First-principles data

According to r²SCAN+rVV10, AgCN4H4 in P-1 has a u_rms(N) along a at 298 K of 0.138 Å, a square root of the b-axis mean-square displacement of N at 298 K of 0.169 Å, a root mean square atomic displacement (N, ∥ c, 298 K) of 0.163 Å, a u_rms(H) along a at 298 K of 0.192 Å, a square root of the b-axis mean-square displacement of H at 298 K of 0.210 Å and a root mean square atomic displacement (H, ∥ c, 298 K) of 0.206 Å.
At the r²SCAN+U level, Sr2LaMoO6 in P21/c shows a Sr-site V_zz of -3.90 ×10²¹ V/m², an EFG asymmetry parameter η at the Sr site of 0.17, a size of the Sr NMR quadrupolar coupling C_Q of 28.8 MHz, a highest zero-field quadrupole resonance frequency of the Sr nuclei of 4.79 MHz, a La-site V_zz of 8.84 ×10²¹ V/m² and an EFG asymmetry parameter η at the La site of 0.57.
At the DFT (PBEsol) level, Na2CaCl4 in C2/m shows a minimum optical phonon frequency ω_min at the Γ point (imaginary modes negative) of 55.94 cm⁻¹, an orientationally averaged electronic relative permittivity ε_r,∞ of 2.619 and a long-wavelength index of refraction (isotropic average) of 1.619.
According to r²SCAN+rVV10 shifted to the HSE06 gap, C6H13NO3 in P-1 has a long-wavelength refractive index of 1.56, a high-frequency relative permittivity of 2.44, an index of refraction at 589 nm of 1.57, a birefringence in the long-wavelength limit of 0.082, an optical anisotropy Δn (589 nm) of 0.088 and a ν_d of 69.
According to r²SCAN+rVV10, CsRbGeTeS2 in C2/m has an energy above the convex hull of 34 meV per atom, a crystal binding energy relative to isolated atoms of 3.38 eV atom⁻¹, a density ρ of 3.68 g cm⁻³ and an energy of formation including the spin-orbit interaction of -0.996 eV atom⁻¹.
According to r²SCAN+rVV10 shifted to the HSE06 gap, C6HF3N4 in P212121 has a RI at 589 nm (along a) of 1.76, a refractive index along the b axis at 589 nm of 1.68 and a n (E ∥ c, λ = 589 nm) of 1.79.
According to r2SCAN meta-GGA, Ni2P in Fm-3m has a Re ε_r at 633 nm wavelength of -3.4 and an absorptive part ε_2 of the complex permittivity for 633 nm light of 8.4.
According to r²SCAN+rVV10 with HSE06 band edges, cubic InP (100) covered by hexagonal Sc2O2S (0001) has a valence band offset ΔE_v (positive if lower in InP) of -1.41 eV and a conduction band offset ΔE_c (positive if lower in InP) of 0.45 eV.
At the DFT (PBEsol) level, PtPd3Ni4 in I4/mmm (remark: doubtful: the k-mesh, or the interpolation on it, may be too coarse) shows a net magnetization of 0.53 μB/atom.
According to r²SCAN+rVV10, the (021) surface plane of Cu2SiTe3 in Cc (terminated by a half-occupied layer of Te, with Cu, Te and Cu beneath, from the bulk band edges) has a valence band maximum below the vacuum level of 4.82 eV.
According to PBEsol+DMFT, Cr4Ru8BeSn3 in Pm-3m (remark: not the ground state) has a long-time d-shell moment in the paramagnet (maximum over sites) of 2.859 μ_B and a largest instantaneous d-shell magnetic moment of 3.225 μ_B.
At the DFT (PBEsol) level, CsBeBr3 in Cmc21 shows a direction-averaged hole mass m_h (harmonic mean) of 1.560 m_0.
At the r2SCAN meta-GGA level, double perovskite LiLa2ReO6 shows an average second-order on-site IFC of Li atoms of 47 N/m, an average second-order on-site IFC of La atoms of 167 N/m, an average second-order on-site IFC of Re atoms of 582 N/m and an average second-order on-site IFC of O atoms of 171 N/m.
According to r²SCAN+U, Na2MnO3 in C2/m has a bulk modulus B_0 of 114 GPa.
At the vdW-DF2 level, hexavanadium tridecaoxide (V6O13) in C2/m shows a formation energy from the elements of -2.66 eV atom⁻¹. In experiments on it, the formation enthalpy is -1062 kcal/mol (298 K).
At the r2SCAN meta-GGA level, a-HfSiO4 with a V3Pt overlayer (remark: a learned potential made the glass) shows a workfunction of the detached gate metal of 4.046 eV and an unrelaxed work of separation of 1.710 J/m^2.
At the DFT (PBEsol) level, Ga5Sb3Se3 in Pmm2 (remark: without LO-TO splitting) shows a maximum zone-center phonon frequency (no LO-TO splitting) of 269 cm⁻¹.
At the r2SCAN meta-GGA level, Cu2Si2AsP3 in C2 shows a single-crystal elastic constant C44 of 44.3 GPa, a single-crystal elastic constant C55 of 29.3 GPa, a single-crystal elastic constant C66 of 19.0 GPa, a single-crystal elastic constant C15 of -10.7 GPa, a single-crystal elastic constant C25 of -8.0 GPa and a single-crystal elastic constant C35 of 11.2 GPa.
At the r²SCAN with spin–orbit coupling level, Sc4Te5S in C2/m (remark: The undoped crystal's own electrons and holes change the coefficient by 10 μV/K or more up to 10²¹ per cm³ at 300 K, up to 10²¹ at 600 K and up to 10²¹ at 900 K, and the second set's often at heavier doping and lower temperature too. Those values, of which some even have their sign reversed, hang on the overlap, and on giving electrons and holes the same relaxation time. r2SCAN can close a real gap) shows an undoped electrical conductivity over relaxation time at room temperature of 42 ×10¹⁸ per Ω m s, an undoped electrical conductivity over relaxation time at 600 K of 44 ×10¹⁸ per Ω m s and an undoped electrical conductivity over relaxation time at 900 K of 47 ×10¹⁸ per Ω m s.
According to DFT (PBEsol), PuSn2 in P6/mmm has a formation energy from the elements of -0.33 eV atom⁻¹.
According to DFT (PBEsol), AuGeP in R3m has a minimum optical phonon frequency ω_min at the Γ point (imaginary modes negative) of 35.84 cm⁻¹.
At the r²SCAN+D3(BJ) level, Na3LiCu4S4 in C2/m shows a direction-averaged hole mass m_h (harmonic mean) of 0.332 m_0 and a mixing enthalpy with respect to P63/mmc NaCuS and P63/mmc LiCuS of 8.080 meV per atom.
At the HSE06 hybrid DFT level, Li3PTeSe3 in Cm shows an atomic volume of 24.5 A^3/atom.
According to r²SCAN with spin–orbit coupling, negative charge carriers (e⁻) in AlTi4N3 MAX phase (remark: The undoped crystal's own electrons and holes change the coefficient by 10 μV/K or more up to 10²¹ per cm³ at 300 K, up to 10²¹ at 600 K and up to 10²¹ at 900 K, and the second set's often at heavier doping and lower temperature too. Those values hang on the overlap, and on giving electrons and holes the same relaxation time. r2SCAN can close a real gap. HSE06 gives these bands no gap) has a S at carrier concentration 1e+20 cm⁻³ and T = 300 K of -11 μV/K and a S at carrier concentration 1e+21 cm⁻³ and T = 300 K of -41 μV/K.
According to r2SCAN meta-GGA, VCu6Zn5 in Cmmm has a ρλ product along the least favorable axis of 23.4 ×10⁻¹⁶ Ω m².
According to r2SCAN meta-GGA, the vacancy-nitrogen pair (V_O–N_O) in cubic scandium sesquioxide (remark: N_O–v_O(+6) may not be converged) has a pairing energy (N_O⁺⁴ + V_O⁺² ⇌ (N_O–V_O)⁺⁶, positive means attraction) of -1.48 eV.
At the r2SCAN meta-GGA level, CaPdSn in Pnma shows a ρλ product along the least favorable axis of 30.9 ×10⁻¹⁶ Ω m².
At the r²SCAN+rVV10 level, cubic GaAs (100) with a rhombohedral CuAlO2 (01-12) overlayer, lattice match 2 shows a W_sep of 0.765 J/m^2, a minimum interfacial distance of 2.00 Å and an interfacial dipole of -0.636 eV.
At the r2SCAN meta-GGA level, Cu4SeS3 in Pmn21 shows a Se-site V_zz of -9.40 ×10²¹ V/m² and an EFG asymmetry parameter η at the Se site of 0.09.
According to DFT (PBEsol), MgZnSn2O6 in R3 has a minimum optical phonon frequency ω_min at the Γ point (imaginary modes negative) of 124.2 cm⁻¹.
At the r2SCAN meta-GGA level, Ta4SiSe8 in F-43m shows a bare conduction-electron plasma energy E_p of 1.42 eV, a lowest plasmon energy of 0.71 eV, an energy width of the transparent range above the plasmon of 0.00 eV, a solar absorptivity of the opaque material of 67 %, a visible transmittance T_vis at a film thickness of 10 nm of 44 % and an absorptive part ε_2 of the interband dielectric function averaged from 800 to 2500 nm of 4.6.
At the r²SCAN+U level, SrMn4O8 in C2/m (at 600 K) shows a median group speed of heat-carrying modes in the direction of best heat conduction of 4.1 km s⁻¹ and a median lifetime of heat-carrying phonons along the direction of highest thermal conductivity of 1.4 ps.